When CaZr2TeO8 in #65 is calculated with r2SCAN, the isochoric heat capacity (50 K) is 29 J/(mol K), the isochoric heat capacity (100 K) is 86 J/(mol K), the isochoric heat capacity (200 K) is 176 J/(mol K), the isochoric heat capacity (298 K) is 224 J/(mol K), the isochoric heat capacity (600 K) is 276 J/(mol K) and the isochoric heat capacity (1000 K) is 290 J/(mol K).
When ScGeTaO6 in P42nm is calculated with r2SCAN, the isochoric heat capacity (50 K) is 17.1 J/(mol K), the isochoric heat capacity (100 K) is 55.8 J/(mol K), the isochoric heat capacity (200 K) is 125.1 J/(mol K), the isochoric heat capacity (298 K) is 164.7 J/(mol K), the isochoric heat capacity (600 K) is 205.2 J/(mol K) and the isochoric heat capacity (1000 K) is 216.9 J/(mol K).
When Ti6O in #163 is calculated with r2SCAN, the isochoric heat capacity (50 K) is 19.6 J/(mol K), the isochoric heat capacity (100 K) is 72.8 J/(mol K), the isochoric heat capacity (200 K) is 130.9 J/(mol K), the isochoric heat capacity (298 K) is 151.9 J/(mol K), the isochoric heat capacity (600 K) is 168.0 J/(mol K) and the isochoric heat capacity (1000 K) is 172.2 J/(mol K).
We ran r2SCAN+rVV10 on Ca3EuBr8 in #166 and found that its isochoric heat capacity (50 K) is 143 J/(mol K), its isochoric heat capacity (100 K) is 233 J/(mol K), its isochoric heat capacity (200 K) is 280 J/(mol K), its isochoric heat capacity (298 K) is 289 J/(mol K), its isochoric heat capacity (600 K) is 296 J/(mol K) and its isochoric heat capacity (1000 K) is 299 J/(mol K).
We ran r2SCAN+rVV10 on K4CdBr6 in R-3c and found that its isochoric heat capacity (50 K) is 156 J/(mol K), its isochoric heat capacity (100 K) is 233 J/(mol K), its isochoric heat capacity (200 K) is 263 J/(mol K), its isochoric heat capacity (298 K) is 270 J/(mol K), its isochoric heat capacity (600 K) is 273 J/(mol K) and its isochoric heat capacity (1000 K) is 274 J/(mol K).
When CH10AlFN2O6P2 in #63 is calculated with r2SCAN+rVV10, the isochoric heat capacity (50 K) is 28 J/(mol K), the isochoric heat capacity (100 K) is 87 J/(mol K), the isochoric heat capacity (200 K) is 193 J/(mol K), the isochoric heat capacity (298 K) is 260 J/(mol K), the isochoric heat capacity (600 K) is 380 J/(mol K) and the isochoric heat capacity (1000 K) is 455 J/(mol K).
When Na2ZnSiO4 in #7 is calculated with r2SCAN, the isochoric heat capacity (50 K) is 24.0 J/(mol K), the isochoric heat capacity (100 K) is 65.6 J/(mol K), the isochoric heat capacity (200 K) is 119.2 J/(mol K), the isochoric heat capacity (298 K) is 148.0 J/(mol K), the isochoric heat capacity (600 K) is 181.6 J/(mol K) and the isochoric heat capacity (1000 K) is 192.0 J/(mol K).
When BiGaO3 in #54 is calculated with r2SCAN, the isochoric heat capacity (50 K) is 23.5 J/(mol K), the isochoric heat capacity (100 K) is 49.5 J/(mol K), the isochoric heat capacity (200 K) is 82.5 J/(mol K), the isochoric heat capacity (298 K) is 99.5 J/(mol K), the isochoric heat capacity (600 K) is 117.0 J/(mol K) and the isochoric heat capacity (1000 K) is 121.5 J/(mol K).
When ScI3 in #148 is calculated with r2SCAN+rVV10, the isochoric heat capacity (50 K) is 54.0 J/(mol K), the isochoric heat capacity (100 K) is 79.6 J/(mol K), the isochoric heat capacity (200 K) is 93.6 J/(mol K), the isochoric heat capacity (298 K) is 96.8 J/(mol K), the isochoric heat capacity (600 K) is 99.2 J/(mol K) and the isochoric heat capacity (1000 K) is 99.6 J/(mol K).
When Zn3B7O13F in #161 is calculated with r2SCAN, the isochoric heat capacity (50 K) is 29 J/(mol K), the isochoric heat capacity (100 K) is 101 J/(mol K), the isochoric heat capacity (200 K) is 226 J/(mol K), the isochoric heat capacity (298 K) is 322 J/(mol K), the isochoric heat capacity (600 K) is 485 J/(mol K) and the isochoric heat capacity (1000 K) is 550 J/(mol K).
We ran r2SCAN+U on NiV2O6 in #2 and found that its isochoric heat capacity (50 K) is 16.2 J/(mol K), its isochoric heat capacity (100 K) is 59.4 J/(mol K), its isochoric heat capacity (200 K) is 126.0 J/(mol K), its isochoric heat capacity (298 K) is 161.1 J/(mol K), its isochoric heat capacity (600 K) is 202.5 J/(mol K) and its isochoric heat capacity (1000 K) is 216.0 J/(mol K).
We ran r2SCAN+rVV10 on InPSe3S in #1 and found that its isochoric heat capacity (50 K) is 53.4 J/(mol K), its isochoric heat capacity (100 K) is 90.6 J/(mol K), its isochoric heat capacity (200 K) is 123.0 J/(mol K), its isochoric heat capacity (298 K) is 135.6 J/(mol K), its isochoric heat capacity (600 K) is 145.8 J/(mol K) and its isochoric heat capacity (1000 K) is 148.2 J/(mol K).
We ran r2SCAN+rVV10 on SrCaCdP2 in #36 and found that its isochoric heat capacity (50 K) is 36.0 J/(mol K), its isochoric heat capacity (100 K) is 77.0 J/(mol K), its isochoric heat capacity (200 K) is 108.0 J/(mol K), its isochoric heat capacity (298 K) is 116.5 J/(mol K), its isochoric heat capacity (600 K) is 122.5 J/(mol K) and its isochoric heat capacity (1000 K) is 124.0 J/(mol K).
When GdZnAsO in P4/nmm is calculated with r2SCAN, the isochoric heat capacity (50 K) is 28.8 J/(mol K), the isochoric heat capacity (100 K) is 57.6 J/(mol K), the isochoric heat capacity (200 K) is 81.2 J/(mol K), the isochoric heat capacity (298 K) is 90.0 J/(mol K), the isochoric heat capacity (600 K) is 97.2 J/(mol K) and the isochoric heat capacity (1000 K) is 98.8 J/(mol K).
We ran r2SCAN on KGaP4O12 in #12 and found that its isochoric heat capacity (50 K) is 50 J/(mol K), its isochoric heat capacity (100 K) is 121 J/(mol K), its isochoric heat capacity (200 K) is 220 J/(mol K), its isochoric heat capacity (298 K) is 283 J/(mol K), its isochoric heat capacity (600 K) is 380 J/(mol K) and its isochoric heat capacity (1000 K) is 419 J/(mol K).
We ran r2SCAN on Bi2Cu2O2SeS in #99 and found that its isochoric heat capacity (50 K) is 75.2 J/(mol K), its isochoric heat capacity (100 K) is 125.6 J/(mol K), its isochoric heat capacity (200 K) is 168.8 J/(mol K), its isochoric heat capacity (298 K) is 183.2 J/(mol K), its isochoric heat capacity (600 K) is 195.2 J/(mol K) and its isochoric heat capacity (1000 K) is 197.6 J/(mol K).
We ran r2SCAN+rVV10 on CsPdTe in #12 and found that its isochoric heat capacity (50 K) is 46.8 J/(mol K), its isochoric heat capacity (100 K) is 63.3 J/(mol K), its isochoric heat capacity (200 K) is 71.4 J/(mol K), its isochoric heat capacity (298 K) is 73.2 J/(mol K), its isochoric heat capacity (600 K) is 74.4 J/(mol K) and its isochoric heat capacity (1000 K) is 74.7 J/(mol K).
When CaZnSi2N4 in #82 is calculated with r2SCAN, the isochoric heat capacity (50 K) is 15.2 J/(mol K), the isochoric heat capacity (100 K) is 44.8 J/(mol K), the isochoric heat capacity (200 K) is 95.2 J/(mol K), the isochoric heat capacity (298 K) is 129.6 J/(mol K), the isochoric heat capacity (600 K) is 174.4 J/(mol K) and the isochoric heat capacity (1000 K) is 189.6 J/(mol K).
Experimentally, SrF2 (Fm-3m) has a heat capacity of 69.84 J/(mol K) (fluorite, 298 K). When cubic SrF2 in Fm-3m is calculated with r2SCAN, the isochoric heat capacity (50 K) is 12.0 J/(mol K), the isochoric heat capacity (100 K) is 36.6 J/(mol K), the isochoric heat capacity (200 K) is 60.6 J/(mol K), the isochoric heat capacity (298 K) is 67.8 J/(mol K), the isochoric heat capacity (600 K) is 72.9 J/(mol K) and the isochoric heat capacity (1000 K) is 74.1 J/(mol K).
When K3Cu3P2 in #166 is calculated with r2SCAN, the isochoric heat capacity (50 K) is 80.0 J/(mol K), the isochoric heat capacity (100 K) is 136.0 J/(mol K), the isochoric heat capacity (200 K) is 176.0 J/(mol K), the isochoric heat capacity (298 K) is 188.0 J/(mol K), the isochoric heat capacity (600 K) is 196.8 J/(mol K) and the isochoric heat capacity (1000 K) is 198.4 J/(mol K).
When t-Na3SbS4 is calculated with r2SCAN, the isochoric heat capacity (50 K) is 69.6 J/(mol K), the isochoric heat capacity (100 K) is 129.6 J/(mol K), the isochoric heat capacity (200 K) is 172.0 J/(mol K), the isochoric heat capacity (298 K) is 185.6 J/(mol K), the isochoric heat capacity (600 K) is 196.0 J/(mol K) and the isochoric heat capacity (1000 K) is 198.4 J/(mol K).
When Rb2MnH5 in #123 is calculated with r2SCAN, the isochoric heat capacity (50 K) is 45.6 J/(mol K), the isochoric heat capacity (100 K) is 66.4 J/(mol K), the isochoric heat capacity (200 K) is 92.8 J/(mol K), the isochoric heat capacity (298 K) is 117.6 J/(mol K), the isochoric heat capacity (600 K) is 162.4 J/(mol K) and the isochoric heat capacity (1000 K) is 183.2 J/(mol K).
We ran r2SCAN on Mg2ZnAs2 in #156 and found that its isochoric heat capacity (50 K) is 36.5 J/(mol K), its isochoric heat capacity (100 K) is 79.0 J/(mol K), its isochoric heat capacity (200 K) is 108.5 J/(mol K), its isochoric heat capacity (298 K) is 117.0 J/(mol K), its isochoric heat capacity (600 K) is 122.5 J/(mol K) and its isochoric heat capacity (1000 K) is 124.0 J/(mol K).
We ran r2SCAN on Ir2Si in #62 and found that its isochoric heat capacity (50 K) is 19.2 J/(mol K), its isochoric heat capacity (100 K) is 42.3 J/(mol K), its isochoric heat capacity (200 K) is 61.8 J/(mol K), its isochoric heat capacity (298 K) is 68.4 J/(mol K), its isochoric heat capacity (600 K) is 73.2 J/(mol K) and its isochoric heat capacity (1000 K) is 74.1 J/(mol K).